Calculations on Au2SbTe (Cm, #8) with HSE06 yield a cell volume (8 atoms) of 190.1 Å³ and a volume per atom of 23.76 Å³. With r²SCAN, we obtain for Cs5K2Pb8 (R-3m, #166) a cell volume (hexagonal axes) of 2126 Å³ and a number of atoms in the cell of 45. With PET-OMat-S (machine-learned potential), we obtain for Ni4Au3 (I4/mmm, #139) a cell volume of 193.6 Å³, a number of formula units Z of 2 and a volume per atom of 13.83 Å³. Calculations on HgBeSe2 (P-4m2, #115) with r²SCAN yield a cell volume (4 atoms) of 90.72 Å³. With PBE, we obtain for HgSb3 (Pm-3m, #221) a cell volume of 109.3 Å³ and a number of formula units Z of 1. With r²SCAN+rVV10, we obtain for KSbSiS4 (P2_1/c, #14) a cell volume of 713.4 Å³ and a number of formula units Z of 4. With r²SCAN+D3(BJ), we obtain for Bi3SbSe6 (R3m) a cell volume (hexagonal axes, 30 atoms) of 855.3 Å³. Calculations on InSeCl7 (P1, #1) with PET-MAD-S 1.6+D3(BJ) (machine-learned potential) yield a cell volume (Z = 2) of 512.6 Å³. Calculations on Cr4AgHgSe8 (F-43m, #216) with optPBE-vdW yield a cell volume (56 atoms) of 1278 Å³. With PBEsol, we obtain for Sr4Ir3PtSi4 (I-42m, #121) a cell volume of 556.3 Å³ and a number of formula units Z of 2. Calculations on α-Ga4GeO8 with PBEsol yield a cell volume (26 atoms) of 284.2 Å³. With PBEsol, we obtain for CaHfN2 (I41/amd) a cell volume (16 atoms) of 202.0 Å³ and a volume per atom of 12.63 Å³. Calculations on NaSr2AcTe2Se2 (P2/m, #10) with PBEsol yield a cell volume of 260.7 Å³ and a number of formula units Z of 1. With LDA, we obtain for Ni2Sn (P63/mmc) a cell volume (Z = 2) of 78.16 Å³. With r²SCAN+U+rVV10, we obtain for Cu9Si12CO32F6 (P-1) a cell volume (Z = 1) of 705.0 Å³. Calculations on Rh3Co2 (Cmmm, #65) with HSE06 (remark: doubtful) yield a cell volume of 132.4 Å³ and a number of formula units Z of 2. Calculations on MgCd2Se3 (P3m1, #156) with PET-OMAD-S (machine-learned potential) yield a cell volume (6 atoms) of 164.9 Å³. Calculations on K4(CN)2S (Pbam, #55) with r²SCAN yield a cell volume of 490.1 Å³ and a number of atoms in the cell of 18. With PBEsol, we obtain for Ba4Zn2Al (R-3m, #166) a cell volume (hexagonal axes) of 770.5 Å³ and a number of formula units Z of 3. With r²SCAN, we obtain for WMo2C3 (P-62m, #189) a cell volume (Z = 1) of 62.22 Å³. Calculations on AlMoN2 (P-3m1, #164) with PET-MAD-S 1.6 (machine-learned potential) yield a cell volume (4 atoms) of 36.58 Å³. Calculations on Al6WO12 (R-3, #148) with PBEsol yield a cell volume (hexagonal axes) of 518.8 Å³ and a number of atoms in the cell of 57. With r²SCAN, we obtain for BiAsO3 (P4_1, #76) a cell volume of 293.8 Å³ and a number of atoms in the cell of 20. Calculations on Be2VN3 (P1) with r²SCAN yield a cell volume of 156.2 Å³ and a number of formula units Z of 3.